At the PBEsol+DMFT level, Ta2MoSe2Te4 [No. 156] shows a Sommerfeld coefficient γ of 20.610 mJ/(mol K²).

At the PBEsol+DMFT level, the (010) surface of LaYNiCu [Amm2] (3.8 Å film) shows a Sommerfeld coefficient γ of 6.884 mJ/(mol K²).

At the PBEsol+DMFT level, ZrNi2Cu3 [No. 191] shows a Sommerfeld coefficient γ of 8.538 mJ/(mol K²).

According to PBEsol+DMFT, TiRhAl2 [P4mm] has a Sommerfeld coefficient γ of 9.540 mJ/(mol K²).

According to PBEsol+DMFT, Zr2Ni2Sn [No. 65] (under biaxial strain of -0.75% in the (010) plane) has a Sommerfeld coefficient γ of 7.525 mJ/(mol K²).

According to PBEsol+DMFT, NiCu3 [Pmmm] has a Sommerfeld coefficient γ of 6.464 mJ/(mol K²).

According to PBEsol+DMFT, Ru2IrO6 [No. 164] (under biaxial strain of +1.6% in the (0001) plane) has a Sommerfeld coefficient γ of 10.584 mJ/(mol K²).

According to PBEsol+DMFT, ZrCoPtAl [F-43m] (on the lattice of TiCoPtAl) has a Sommerfeld coefficient γ of 20.768 mJ/(mol K²).

According to PBEsol+DMFT, Sr2NbO4 [No. 139] (using the Ba2NbO4 cell parameters) has a Sommerfeld coefficient γ of 16.954 mJ/(mol K²).

At the PBEsol+DMFT level, Ir3Co4Rh [P4mm] shows a Sommerfeld coefficient γ of 109.52 mJ/(mol K²).

According to PBEsol+DMFT, NbVW2 [No. 216] has a Sommerfeld coefficient γ of 9.288 mJ/(mol K²).

At the PBEsol+DMFT level, Nd2Co2Al [No. 71] shows a Sommerfeld coefficient γ of 10.885 mJ/(mol K²).

At the PBEsol+DMFT level, MgLa2CoCu [No. 123] shows a Sommerfeld coefficient γ of 7.580 mJ/(mol K²).

At the PBEsol+DMFT level, a (10-10)-oriented slab of RhPdAs (with a thickness of about 11 Å, orientation given in the ordered crystal's own axes) shows a Sommerfeld coefficient γ of 2.814 mJ/(mol K²).

According to PBEsol+DMFT, the (110) surface of CoCu3Al4 [P4/mmm] (4.1 Å film) has a Sommerfeld coefficient γ of 16.992 mJ/(mol K²).

According to PBEsol+DMFT, Nb2PdSi2 [No. 71] has a Sommerfeld coefficient γ of 4.195 mJ/(mol K²).